Computed values

DFT (r2SCAN) run on NiNb2Si2 in P4/mbm, No. 127 finished: calculated density = 6.97 g/cm³, decomposition energy (negative if stable) = 207 meV per atom, cohesive energy = 5.93 eV per atom, electronic DOS g(E_F) = 0.52 per eV per atom
hybrid DFT (HSE06) run on scheelite-type Mo2YLiO8 in I-4, No. 82 finished: net spin moment = 0.00 Bohr magnetons per atom
DFT (r2SCAN) run on Ti3NbIn in Cmcm finished: In quadrupolar coupling magnitude = 176 MHz, highest pure quadrupole resonance frequency of indium = 29.4 MHz
hybrid DFT (HSE06) run on Sr2PdIrO6 in C2/m finished: calculated smallest direct band-gap energy E_g,dir = 1.75 eV
r2SCAN+U run on NaNi2O4 in Imma finished: mean free path at which the normalized cumulative κ_ph reaches 0.5 at 300 K in r²SCAN+U BTE calculations = 31.1 nm, four-phonon contribution to the total scattering rate of heat-carrying phonons at 300 K (BTE, r2SCAN+U) = 2.9 %
DFT (r2SCAN) run on Ni5CuS8 in F-43m, No. 216 finished: interband imaginary permittivity ε″ at 3 eV = 9.4, interband imaginary permittivity ε″ at 5 eV = 3.8
DFT (r2SCAN) run on Co8Fe in I4/mmm, No. 139 finished: logarithmic volume derivative of the magnetic moment = 0.56, modulus of hydrostatic compression = 197 GPa
DFT (r2SCAN) run on Mg2Pt4ZnSi3 in P-4m2 finished: mean net atomic charge of Mg from Bader analysis = 1.65 e, mean net atomic charge of Pt from Bader analysis = -1.66 e, mean net atomic charge of Zn from Bader analysis = 0.47 e, mean net atomic charge of Si from Bader analysis = 0.95 e
r2SCAN+rVV10 run on CuLiI2 in I-42d, No. 122 finished: mean net atomic charge of Li from Bader analysis = 0.89 e, mean net atomic charge of Cu from Bader analysis = 0.38 e, mean net atomic charge of I from Bader analysis = -0.63 e
DFT (r2SCAN) run on IrSb3 in Im-3 finished: static ε_r = 25.2
r2SCAN + spin-orbit coupling run on luzonite Ga0.75Al0.25As in P-43m, No. 215 finished: Seebeck coefficient at zero doping and 600 K with 1/τ(E) ∝ DOS(E) = -967 μV K⁻¹, Seebeck coefficient at zero doping and 900 K with 1/τ(E) ∝ DOS(E) = -632 μV K⁻¹
r2SCAN + spin-orbit coupling run on C4H20B6N2O14 in P-1, No. 2 finished: spin splitting of the valence band = 0.00 meV, α (VB spin splitting) = 0.00 eV Å, conduction-band spin splitting = 0.00 meV, SOC-induced spin-splitting parameter α (conduction band) = 0.00 eV Å